First-principles data

| crystal | space group | method | static dielectric constant |
|---|---|---|---|
| TaRhGe | F$\bar{4}$3m, cubic | r2SCAN | 25 |